Simulation summary

| compound | space group | functional | result |
|---|---|---|---|
| SnO2 | I4_1/amd, No. 141 | PBEsol | cell volume V 345.9 Å³; number of formula units Z 4 |
| CdZn5S6 | P3m1, No. 156 | LDA | cell volume V 232.7 Å³; number of atoms in the cell 12 |
| ThRh2 | P6_3/mmc, No. 194 | r²SCAN | cell volume V (6 atoms) 113.6 Å³; volume per atom 18.93 Å³ |
| Gd2Co2Si3Ge3 | C2, No. 5 | MACE-MPA-0 (machine-learned potential) | cell volume V 338.5 Å³; number of atoms in the cell 20 |
| TlB2N2 | Pmc21 | r2SCAN+rVV10 | cell volume V (Z = 2) 149.1 Å³ |
| YFI2 | P6_3/mmc, No. 194 | HSE06+D3 | cell volume V (Z = 2) 229.3 Å³; volume per atom 28.66 Å³ |
| RbAl(SO3)(OH)2 | Ama2, No. 40 | r²SCAN | cell volume V 494.8 Å³; number of formula units Z 4 |
| SiGe | I-4, No. 82 | PBEsol | cell volume V 428.9 Å³; number of atoms in the cell 20 |
| IrIn4 | P4/mmm, No. 123 | r²SCAN | cell volume V 122.7 Å³; number of atoms in the cell 5 |
| L12 TaIr3 | Pm-3m, No. 221 | PBE | cell volume V (4 atoms) 60.42 Å³; volume per atom 15.11 Å³ |
| La2Zn2AsSbO2 | P4mm, No. 99 | PET-MAD-S 1.6 (machine-learned potential) | cell volume V (8 atoms) 161.5 Å³; volume per atom 20.18 Å³ |
| SbAs | R3m, No. 160 | r2SCAN+rVV10 | cell volume V (hexagonal axes, 6 atoms) 155.2 Å³ |
| LiNbO3-type MgSnO3 | - | PBEsol | cell volume V (hexagonal axes, 30 atoms) 335.9 Å³; volume per atom 11.20 Å³ |
| LaBS3 | P2_1, No. 4 | r2SCANh | cell volume V 212.5 Å³; number of formula units Z 2 |
| ZrCl4 | P2/c, No. 13 | MACE-MPA-0+D3(BJ) (machine-learned potential) | cell volume V (10 atoms) 284.3 Å³ |
| fcc Al | - | PBEsol | cell volume V (4 atoms) 64.72 Å³ |
| Ba3GeO4 | P4/mmm | PBEsol | cell volume V 152.8 Å³; number of formula units Z 1; volume per atom 19.09 Å³ |
| ZrTi3C4 | Cmmm | MACE-MPA-0 (machine-learned potential) | cell volume V 176.1 Å³; number of formula units Z 2 |
| Cu2Al5 | R-3m, No. 166 | PBEsol | cell volume V (hexagonal axes, 21 atoms) 306.0 Å³; volume per atom 14.57 Å³ |
| ScRuZn2 | Fm-3m | SevenNet-0 (machine-learned potential) | cell volume V 250.6 Å³; number of formula units Z 4; volume per atom 15.66 Å³ |
| Au2CuAl | I-4m2, No. 119 | PBEsol | cell volume V 119.3 Å³; number of atoms in the cell 8 |
| Lu2Zr2Se7 | Fd-3m, No. 227 | SevenNet-l3i5 (machine-learned potential) | cell volume V 2368 Å³; number of formula units Z 8 |
| HfNF | Pmmn, No. 59 | r2SCAN+rVV10 | cell volume V 77.28 Å³; number of formula units Z 2; volume per atom 12.88 Å³ |
| Ca8In3 | P-1, No. 2 | r²SCAN | cell volume V (Z = 2) 733.9 Å³ |